First-principles data

According to r²SCAN, SrHfSnS₅ (C2/m, no. 12) has a volume of 26.3 Å³/atom. According to SevenNet-0 (machine-learned potential), ScHfPd₆ (P4/mmm, no. 123) has a volume of 16.2 Å³/atom.